Calculated properties

Q: What does G0W0+BSE give for BaHfSb2O8 (C2/m)?
A: The lowest direct exciton binding energy is 1.282 eV, the lowest dipole-allowed exciton energy is 3.822 eV and the refractive index at λ = 589 nm from the Bethe–Salpeter equation is 1.854.